Calculated properties

## monoclinic Co3MnS4 (space group Pm, no. 6)
r2SCAN results
unit-cell volume (Z = 1): 150.6 Å³
volume per atom: 18.83 Å³

## NiCuZn (space group I4mm)
PBEsol results
unit-cell volume: 68.94 Å³
number of formula units Z: 2